[r2SCAN] NbNiRhGa in I-4m2: electric field gradient V_zz at Nb = 3.87 ×10²¹ V/m², EFG asymmetry parameter η at the Nb site = 0.00, magnitude of C_Q(Nb) = 30.0 MHz, highest-frequency Nb NQR line = 4.99 MHz, electric field gradient V_zz at Ni = -3.94 ×10²¹ V/m², EFG asymmetry parameter η at the Ni site = 0.00
[r2SCAN] Sr2GaSbO6 in P21/c: electric field gradient V_zz at Sr = -2.55 ×10²¹ V/m², EFG asymmetry parameter η at the Sr site = 0.06, magnitude of C_Q(Sr) = 18.8 MHz, highest-frequency Sr NQR line = 3.14 MHz, electric field gradient V_zz at Ga = -0.44 ×10²¹ V/m², EFG asymmetry parameter η at the Ga site = 0.86
[r2SCAN+U] Na3Cr4F12 in R-3: electric field gradient V_zz at Na = 1.85 ×10²¹ V/m², EFG asymmetry parameter η at the Na site = 0.53, magnitude of C_Q(Na) = 4.65 MHz, highest-frequency Na NQR line = 2.43 MHz
[r2SCAN] VNi5Al4 in P4/mmm: electric field gradient V_zz at V = 0.63 ×10²¹ V/m², EFG asymmetry parameter η at the V site = 0.00, magnitude of C_Q(V) = 0.797 MHz, highest-frequency V NQR line = 0.171 MHz
[r2SCAN+rVV10] La2RhTe in R-3m: electric field gradient V_zz at La = -2.47 ×10²¹ V/m², EFG asymmetry parameter η at the La site = 0.00, magnitude of C_Q(La) = 12.3 MHz, highest-frequency La NQR line = 2.63 MHz, electric field gradient V_zz at Rh = -3.85 ×10²¹ V/m², EFG asymmetry parameter η at the Rh site = 0.00
[r2SCAN] Mg14SnSi in P-6m2: electric field gradient V_zz at Sn = 3.60 ×10²¹ V/m², EFG asymmetry parameter η at the Sn site = 0.00, electric field gradient V_zz at Si = 0.64 ×10²¹ V/m², EFG asymmetry parameter η at the Si site = 0.00
[r2SCAN+rVV10] Ni2FeSe6 in C2/m: electric field gradient V_zz at Ni = 1.11 ×10²¹ V/m², EFG asymmetry parameter η at the Ni site = 0.72, magnitude of C_Q(Ni) = 4.34 MHz, highest-frequency Ni NQR line = 2.35 MHz, electric field gradient V_zz at Fe = 7.22 ×10²¹ V/m², EFG asymmetry parameter η at the Fe site = 0.87
[r2SCAN+rVV10] AgInTiTe3 in P21/m: electric field gradient V_zz at Ag = -0.91 ×10²¹ V/m², EFG asymmetry parameter η at the Ag site = 0.15, electric field gradient V_zz at In = 3.43 ×10²¹ V/m², EFG asymmetry parameter η at the In site = 0.59, magnitude of C_Q(In) = 63.9 MHz, highest-frequency In NQR line = 10.4 MHz
[r2SCAN] Rb2KNaH4 in Cmcm: electric field gradient V_zz at Rb = 1.78 ×10²¹ V/m², EFG asymmetry parameter η at the Rb site = 0.33, magnitude of C_Q(Rb) = 5.73 MHz, highest-frequency Rb NQR line = 2.92 MHz, electric field gradient V_zz at K = -0.70 ×10²¹ V/m², EFG asymmetry parameter η at the K site = 0.16
[r2SCAN+U] CoPa2SnO8 in Cmmm: electric field gradient V_zz at Co = 9.12 ×10²¹ V/m², EFG asymmetry parameter η at the Co site = 0.58, magnitude of C_Q(Co) = 92.7 MHz, highest-frequency Co NQR line = 19.2 MHz, electric field gradient V_zz at Sn = 6.27 ×10²¹ V/m², EFG asymmetry parameter η at the Sn site = 0.75
[r2SCAN] K2Zn(SO4)2·6H2O in P21/c: electric field gradient V_zz at K = 0.67 ×10²¹ V/m², EFG asymmetry parameter η at the K site = 0.70, magnitude of C_Q(K) = 0.984 MHz, highest-frequency K NQR line = 0.531 MHz, electric field gradient V_zz at Zn = -4.05 ×10²¹ V/m², EFG asymmetry parameter η at the Zn site = 0.26
[r2SCAN] Zr3Zn in Pmma: electric field gradient V_zz at Zn = -2.18 ×10²¹ V/m², EFG asymmetry parameter η at the Zn site = 0.65, magnitude of C_Q(Zn) = 6.43 MHz, highest-frequency Zn NQR line = 1.80 MHz
[r2SCAN+rVV10] C11H17N3O4S in P-1: electric field gradient V_zz at S = 21.5 ×10²¹ V/m², EFG asymmetry parameter η at the S site = 0.47, magnitude of C_Q(S) = 36.1 MHz, highest-frequency S NQR line = 18.7 MHz
[r2SCAN] NiIr2Te4 in Fd-3m: electric field gradient V_zz at Ni = 0.00 ×10²¹ V/m², electric field gradient V_zz at Te = -11.4 ×10²¹ V/m², EFG asymmetry parameter η at the Te site = 0.00
[r2SCAN] Y3ZnIn3Ge2 in P-62m: electric field gradient V_zz at Y = 2.69 ×10²¹ V/m², EFG asymmetry parameter η at the Y site = 0.03, electric field gradient V_zz at Zn = -1.43 ×10²¹ V/m², EFG asymmetry parameter η at the Zn site = 0.00, magnitude of C_Q(Zn) = 4.23 MHz, highest-frequency Zn NQR line = 1.27 MHz
[r2SCAN+U] SrCr2PaO8 in I-4m2: electric field gradient V_zz at Sr = 2.96 ×10²¹ V/m², EFG asymmetry parameter η at the Sr site = 0.00, magnitude of C_Q(Sr) = 21.8 MHz, highest-frequency Sr NQR line = 3.64 MHz